Computed values

Formula, Space group, Case, Theory, Result
IrNiCu, P3m1, on the lattice of CoNiCu, PBEsol+DMFT, Sommerfeld coefficient γ 13.599 mJ/(mol K²)
tetragonal Ni3AuGa2, P4/mmm, -, DFT-r2SCAN, E_hull 60 meV/atom; E_coh 4.09 eV/atom; density of states at the Fermi energy 0.46 per eV per atom; Sommerfeld parameter γ from the bare DOS at EF 6.48 mJ/(mol K²); calculated density 11.28 g/cc; formation energy E_f calculated with spin–orbit coupling (SOC) -0.254 eV/atom
monoclinic Y6AgZn3, P21/m, -, DFT-r2SCAN, E_hull 65 meV/atom; E_coh 3.44 eV/atom; density of states at the Fermi energy 0.78 per eV per atom; Sommerfeld parameter γ from the bare DOS at EF 18.5 mJ/(mol K²); calculated density 5.53 g/cc
hexagonal ScTi, P-6m2, 1:1 superlattice, PBEsol+DMFT, Sommerfeld coefficient γ 8.890 mJ/(mol K²)
trigonal Ca2In2S5, P-3m1, -, r²SCAN+rVV10, Cv(50 K) 54.9 J/(mol K); Cv(100 K) 122.4 J/(mol K); Cv(200 K) 185.4 J/(mol K); Cv(298 K) 205.2 J/(mol K); Cv(600 K) 219.6 J/(mol K); Cv(1000 K) 222.3 J/(mol K)
monoclinic Ir2Co8NiPt, C2, -, PBEsol+DMFT, Sommerfeld coefficient γ 130.3 mJ/(mol K²)
rhombohedral Ba2PdAuAl6, R-3m, -, DFT-r2SCAN, E_hull 40 meV/atom; E_coh 3.82 eV/atom; density of states at the Fermi energy 0.24 per eV per atom; Sommerfeld parameter γ from the bare DOS at EF 5.6 mJ/(mol K²); calculated density 5.29 g/cc; formation energy E_f calculated with spin–orbit coupling (SOC) -0.512 eV/atom
rhombohedral Sr2La3CoFe4O15, R3m, -, r²SCAN+U, E_hull 23 meV/atom; density of states at the Fermi energy 0.04 per eV per atom; Sommerfeld parameter γ from the bare DOS at EF 2.5 mJ/(mol K²); calculated density 6.41 g/cc
C15 NpNi2, -, -, DFT-r2SCAN, E_hull 0.0 meV/atom; E_coh 4.86 eV/atom; density of states at the Fermi energy 0.49 per eV per atom; Sommerfeld parameter γ from the bare DOS at EF 3.48 mJ/(mol K²); calculated density 13.18 g/cc; formation energy E_f calculated with spin–orbit coupling (SOC) -0.297 eV/atom
trigonal Sc2MgZr2, P-3m1, -, DFT-r2SCAN, E_hull 45 meV/atom; E_coh 4.21 eV/atom; density of states at the Fermi energy 0.74 per eV per atom; Sommerfeld parameter γ from the bare DOS at EF 8.70 mJ/(mol K²); calculated density 4.10 g/cc
hexagonal Zr2NiSbP, P63/mmc, "+3.6% (0001) biaxial strain, out-of-plane dimension fixed", PBEsol+DMFT, Sommerfeld coefficient γ 6.190 mJ/(mol K²)
Pt3Ni, -, "slab cut parallel to the (100) plane, ~8 Å thick, outermost Ni replaced by W", PBEsol+DMFT, Sommerfeld coefficient γ 12.340 mJ/(mol K²)